{"formula": "C15H22AlNO", "sg": "P-1", "xc": "r²SCAN+rVV10", "elastic constant (C44) [GPa]": 4.5, "elastic constant (C55) [GPa]": 2.4, "elastic constant (C66) [GPa]": 4.0, "elastic constant (C14) [GPa]": 1.4, "elastic constant (C15) [GPa]": 0.4, "elastic constant (C16) [GPa]": -1.0}
{"formula": "Ga2MgZn2", "sg": "I4/mmm", "xc": "r²SCAN", "elastic constant (C11) [GPa]": 112, "elastic constant (C12) [GPa]": 61.5, "elastic constant (C13) [GPa]": 26.1, "elastic constant (C33) [GPa]": 178, "elastic constant (C44) [GPa]": 37.8, "elastic constant (C66) [GPa]": 21.1}
{"formula": "La3O3S", "sg": "R-3", "xc": "r²SCAN", "elastic constant (C15) [GPa]": 1.8}
{"formula": "MnNi4", "sg": "I4/m", "xc": "r²SCAN", "elastic constant (C11) [GPa]": 288, "elastic constant (C12) [GPa]": 120, "elastic constant (C13) [GPa]": 155, "elastic constant (C33) [GPa]": 255, "elastic constant (C44) [GPa]": 134, "elastic constant (C66) [GPa]": 95.5}